Computed values

monoclinic In2Zr3Te6 in C2/m, No. 12 | r2SCAN+rVV10 | calculated band gap 0.00 eV
BTaO4 in F-43m | HSE | calculated band gap 6.41 eV
monoclinic Y3BiS6 in P2_1/m, No. 11 | DD-RSH-CAM with spin-orbit coupling | calculated band gap 2.36 eV
CuCd2InS4 in Cm | HSE | calculated band gap 1.13 eV
monoclinic La3CuO6 in P2/m, No. 10 | GW (G0W0 from r2SCAN) | calculated band gap 2.50 eV
orthorhombic copper germanium telluride in Imm2, No. 44, +0.5% uniaxial deformation along [001] | MS1 | calculated band gap 0.00 eV
monoclinic C2H4N6O2 in C2/c, No. 15 | HSE | calculated band gap 2.80 eV
KNaGa2H8 in R-3m | HSE | calculated band gap 5.57 eV